We ran r²SCAN on Li$_{2}$ZrSn$_{3}$S$_{6}$ [C2/m] and found that its E above hull is 91 meV/atom, its cohesive energy of the solid is 4.05 eV per atom, its crystal density is 4.09 g cm⁻³ and its formation energy E$_{f}$ calculated with spin–orbit coupling (SOC) is -1.012 eV per atom. We ran r2SCAN+rVV10 on AgBeCl$_{4}$ [I$\bar{4}$] and found that its E above hull is 60 meV/atom, its cohesive energy of the solid is 3.13 eV per atom and its crystal density is 3.10 g cm⁻³. We ran r2SCAN+rVV10 on CsAgUSe$_{3}$ [Cmcm] and found that its E above hull is 0.0 meV/atom, its cohesive energy of the solid is 4.32 eV per atom, its crystal density is 6.59 g cm⁻³ and its formation energy E$_{f}$ calculated with spin–orbit coupling (SOC) is -1.310 eV per atom. We ran r²SCAN on Ac2TiP2N6 [R-3m] and found that its E above hull is 25 meV/atom, its cohesive energy of the solid is 5.66 eV per atom, its crystal density is 7.43 g cm⁻³ and its formation energy E$_{f}$ calculated with spin–orbit coupling (SOC) is -1.365 eV per atom. We ran r2SCAN+U on LiNiP$_{4}$O$_{12}$ [Cc] and found that its E above hull is 52 meV/atom and its crystal density is 2.83 g cm⁻³. We ran r²SCAN on CaPr2B10O19 [C2] (remark: 4f levels left out) and found that its E above hull is 0.0 meV/atom and its crystal density is 3.73 g cm⁻³. We ran r2SCAN+rVV10 on Cs$_{2}$NaAmCl$_{6}$ elpasolite and found that its E above hull is 0.0 meV/atom, its cohesive energy of the solid is 3.70 eV per atom, its crystal density is 3.97 g cm⁻³ and its formation energy E$_{f}$ calculated with spin–orbit coupling (SOC) is -2.395 eV per atom. In the lab, it shows a formation enthalpy of -2315.8 kJ/mol (single crystal, 298.15 K). When CeUPo$_{4}$ [Imm2] is calculated with r2SCAN+rVV10 (remark: Two compounds that might be among its lowest competing phases, U11Po20 (structure by analogy, space group P4, with 31 atoms in its primitive cell) and Ce10Po19 (structure by analogy, space group P4_2/n, with 58 atoms in its primitive cell), went uncalculated, so the energy above the hull may be too low), the E above hull is 16 meV/atom. We ran r2SCAN+rVV10 on C$_{7}$H$_{8}$N$_{6}$O$_{2}$S [P$\bar{1}$] and found that its E above hull is 335 meV/atom, its cohesive energy of the solid is 4.65 eV per atom and its crystal density is 1.69 g cm⁻³. We ran r2SCAN+rVV10 on Mg$_{2}$GeBr$_{6}$ [P$\bar{3}$1m] and found that its E above hull is 10 meV/atom, its cohesive energy of the solid is 3.16 eV per atom and its crystal density is 4.03 g cm⁻³. When RbCoAlCl$_{6}$ [C2] is calculated with r2SCAN+U+rVV10, the E above hull is 60 meV/atom and the crystal density is 2.64 g cm⁻³. When Li$_{2}$BeCl$_{4}$ [Pnma] is calculated with r²SCAN, the E above hull is 0.0 meV/atom, the cohesive energy of the solid is 3.64 eV per atom and the crystal density is 2.07 g cm⁻³.